Q: What does r2SCAN+rVV10 give for potassium ruthenium chloride (KRuCl4) (No. 2)?
A: The ΔE_f is -1.33 eV per atom.

Q: What does r2SCAN give for potassium lithium neptunium sulfide (KLi3Np2S6) (No. 12)?
A: The ΔE_f is -1.67 eV per atom.

Q: What does PET-MAD-S 1.6 (machine-learned potential) give for CaSnN2 (P4/nmm)?
A: The ΔE_f is -0.45 eV per atom.

Task: estimate the r2SCAN result for AgLi2SiO4 (No. 121).
Answer: ΔE_f -2.02 eV per atom

Task: estimate the r2SCAN result for BaMgTl (P4/nmm).
Answer: ΔE_f -0.41 eV per atom

Q: What does r2SCAN give for hafnium platinum carbide (Hf3PtC2) (No. 11)?
A: The ΔE_f is -1.04 eV per atom.

Q: What does r2SCAN give for Sc3Ru4In intermetallic (No. 166)?
A: The ΔE_f is -0.45 eV per atom.

Q: What does r2SCAN give for LiLuZn intermetallic (No. 189)?
A: The ΔE_f is -0.17 eV per atom.